Calculated properties

MoSnSb (space group Fddd)
functional: r2SCAN meta-GGA
states at Fermi level with spin-orbit coupling: 0.73 per eV per atom

BaCdAsF (space group P4/nmm), at 300 K
functional: r2SCAN meta-GGA
frequency below which heat is carried (50%): 39 cm-1
frequency below which heat is carried (90%): 89 cm-1

ScGeSi (space group Cmcm)
functional: r2SCAN meta-GGA
London penetration depth without defects in r2SCAN, with any correction for spin-orbit coupling: 42 nm
coherence length without defects in r2SCAN, with any correction for spin-orbit coupling: 1260 nm
product of λ and the phonons' mean square energy: 235 meV²
logarithmic mean energy of the phonons that couple in r2SCAN, with any correction for spin-orbit coupling: 19.7 meV

Rb₃Pb₂PaO₆ (space group P3̄m1)
functional: r2SCAN shifted to the HSE06 gap
onset of direct absorption at 1 per μm: 3.92 eV
calculated onset above band gap: 0.16 eV
onset of direct absorption at 10 per μm: 3.99 eV
direct absorption at 589 nm: 0.00 per μm
efficiency of an ideal solar cell 0.5 μm thick by direct absorption: 0.1 %

Nb5Pd4P4 (space group I4/m), (110) surface, ending in NbP over Pd
functional: r2SCAN meta-GGA
work function: 4.06 eV

Hf₂Ru₃Sn (space group P4/mmm)
functional: r2SCAN meta-GGA
field gradient Vzz (Hf): 5.49 ×10²¹ V/m²
field gradient's asymmetry (Hf): 0.00
quadrupole coupling size (Hf): 448 MHz
highest NQR line (Hf): 95.9 MHz
field gradient Vzz (Sn): -8.38 ×10²¹ V/m²
field gradient's asymmetry (Sn): 0.00

Cs₂Li₂PbBr₆ (space group C2/m)
functional: r2SCAN+rVV10
hole mass (at 2° from c): 1.1 m_e
hole mass (along b): 1.3 m_e
hole mass (at 2° from the normal to the bc plane): 14 m_e

Zr5Mn4Ni (space group P4/mmm)
functional: r2SCAN meta-GGA
mean Bader charge (Zr): 0.86 e
mean Bader charge (Mn): -0.75 e
mean Bader charge (Ni): -1.34 e

Pb₁₅TiO₁₇ (space group Pmm2)
functional: r2SCAN+rVV10
shear modulus: 21.8 GPa
Young's modulus: 55.2 GPa
Poisson ratio: 0.27
density: 9.25 g/cm³
hydrostatic bulk modulus: 29.1 GPa
universal anisotropy index: 5.1

CuGa2AsS2 (space group I-4m2)
functional: HSE06 + SOC
undoped Seebeck coefficient (a, 600 K): -522 μV/K
undoped Seebeck coefficient (a, 900 K): -340 μV/K
undoped Seebeck coefficient (c, 600 K): -559 μV/K
undoped Seebeck coefficient (c, 900 K): -356 μV/K

In0.625Al0.125Ga0.25As/In0.875Ga0.125P on InP(001)
functional: HSE06 + SOC
electron barrier from the first layer into the second: 0.253 eV
hole barrier from the first layer into the second: 0.363 eV
calculated first layer's gap: 0.730 eV
calculated second layer's gap: 1.345 eV

KMoTeO6 (space group P-31c)
functional: r2SCAN meta-GGA
nearest neighbours (Te–O): 1.95 Å
nearest neighbours (Mo–O): 1.96 Å
nearest neighbours (K–O): 2.81 Å

L12 NbRu₃ (space group Pm3̄m)
functional: HISS
lowest optical phonon at the zone centre (negative if imaginary): 132.0 cm⁻¹

orthorhombic CoP
functional: r2SCAN0
spin moment of Co: 1.11 μB

NaAlH₄ (space group I4₁/a)
functional: r2SCAN meta-GGA
nearest neighbours (Al–H): 1.63 Å
nearest neighbours (Na–H): 2.38 Å

InGa₂ (space group I4/mmm)
functional: r2SCAN meta-GGA
formation energy: 0.12 eV per atom

SrAg₂SnSe₂S₂ (space group C2), (201̄)-oriented surface, half a plane of Sr termination above S, from the bulk band edges
functional: HSE06 hybrid DFT
surface ionization energy: 3.70 eV

Sc₃Mg₃In₂ (space group Pm)
functional: r2SCAN meta-GGA
elastic constant (C44): 45.1 GPa
elastic constant (C55): 17.5 GPa
elastic constant (C66): 23.4 GPa
elastic constant (C15): 7.6 GPa
elastic constant (C25): 9.0 GPa
elastic constant (C35): -16.5 GPa

Ca2Zn4GeSi3 (space group P-4m2)
functional: r2SCAN meta-GGA
absorption of a small sphere in water (400 to 700 nm): 9.6 μm²/μm³
absorption of a small sphere in water (700 to 1350 nm): 6.6 μm²/μm³

Nb₂AlC/GaAs (110) contact
functional: r2SCAN meta-GGA
interface energy: 0.39 J/m²

Au₂GeS₃ (space group Cmc2₁)
functional: r2SCAN+rVV10
switching barrier upper bound: 102 meV/atom
polar well depth upper bound: 102 meV/atom
non-polar reference's energy above the crystal: 102 meV/atom

Pt₃Cu (space group Cmmm)
functional: MS2
formation energy: -0.12 eV per atom

cubic CrN (100) on top of cubic CaTe (100)
functional: r2SCAN+rVV10
work of separation: 0.70 J/m²
shortest distance across: 2.52 Å
interface dipole: 0.30 eV

W-Ti-Al metallic glass (17 at.% Ti and 15 at.% Al, balance W)
functional: r2SCAN meta-GGA
remark: a learned potential made the glass
density: 13.986 g/cm³
mean coordination: 12.637
mean bond length: 2.861 Å
formation energy: 0.215 eV/atom